Simulation summary

Compound	Symmetry	Case	Functional	Remark	Result
rhombohedral yttrium oxide fluoride	-	point defect C_O	DFT-HSE06	further charges may be stable	zero-phonon line (ZPL) for electron capture at q = +2 3.32 eV; relaxation energy for electron capture in charge state +2 1.42 eV; avg. phonon energy (e⁻ capture at q = +2) 67 meV; classical barrier for nonradiative electron capture in the +2 charge state 0.64 eV; PL band maximum ħω_max for radiative capture of a CBM electron in charge state +2 1.91 eV; emission linewidth at 300 K for electron capture by the +2 charge state 0.78 eV
RbIF6	R-3	constrained to the CsIF6 lattice	HSE06+BSE	-	EB of the lowest-lying direct exciton 2.492 eV; spectral position of the lowest-energy bright exciton 2.648 eV; BSE refractive index at 589 nm 1.741